## Al25Si12.5O62.5 glass, Cu incorporated on the Al site (Cu(Al)), average over sites
hybrid DFT (HSE06) results
remark: this method failed its lab check; a learned potential made the glass; HSE06 spreads holes too much in silica
E(0/-) - E_VBM: 1.38 eV
E_CBM - E(0/-): 4.36 eV
E(-/2-) - E_VBM: 4.28 eV
E_CBM - E(-/2-): 1.45 eV

## Mg2Al2Se3S2 [P-3m1]
r2SCAN+rVV10 results
electron DOS effective mass: 1.3 m₀
effective density of states in the conduction band at 300 K: 3.6e+19 cm^-3
energy separation to the next conduction band: 0.02 eV
hole mass: 1.4 m₀
density-of-states mass md* for holes: 2.9 m₀
effective valence band density of states (300 K): 1.2e+20 cm^-3

## Zr3Y4O12 [No. 2], missing O atom (v(O)), most favourable growth environment for this defect, position 2i, (x, y, z) = (0.17, 0.43, 0.57)
r2SCAN with HSE06 band edges results
remark: further charges may be stable
formation energy in the +2 charge state with the Fermi level at the valence band maximum: -7.04 eV
formation energy in the +1 charge state with the Fermi level at the valence band maximum: -3.19 eV
formation energy in the 0 charge state with the Fermi level at the valence band maximum: 1.04 eV
formation energy in the -1 charge state with the Fermi level at the valence band maximum: 6.11 eV
formation energy in the -2 charge state with the Fermi level at the valence band maximum: 11.21 eV

## Bi2ErO4Cl [No. 123]
r2SCAN shifted to the HSE06 gap results
remark: 4f levels left out
calculated energy difference ΔE (absorption onset minus band gap): 0.48 eV
lowest photon energy with direct absorption coefficient α_dir ≥ 10 μm⁻¹: 4.62 eV
absorption coefficient at 589 nm from direct transitions: 0.00 per μm
maximum theoretical PV efficiency for a 0.5-micrometer-thick absorber (direct absorption only): 4.4 %

## bismuth(III) azide [No. 2]
r2SCAN + SOC results
VB spin splitting: 0.00 meV
spin-splitting coefficient αVB: 0.00 eV Å
spin-orbit-induced spin splitting in the conduction band: 0.00 meV
conduction-band spin-splitting constant α: 0.00 eV Å

## As2Se3 [P-3m1]
r2SCAN+rVV10 results
in-plane (ab) electron effective mass: 0.12 m₀
me* along c: 0.47 m₀
experimental value: As2Se3 (phase not stated): electron mass 0.36 m_e

## orthorhombic SnTi3, under biaxial strain of -4.5% in the (001) plane, other dimensions fixed
PET-MAD-S 1.6 (machine-learned potential) results
strain-induced change in total energy: 63.65 meV/atom
avg. in-plane stress (+ = tension): -14.01 GPa

## zirconium(IV) molybdate [No. 12], Cl incorporated on the O sublattice (Cl(O)), lattice site 4i, frac. coords [0.39, 0, 0.63]
r2SCAN+rVV10 with HSE06 band edges results
N_unpaired (q = +1): 0.00
N_unpaired (q = 0): 1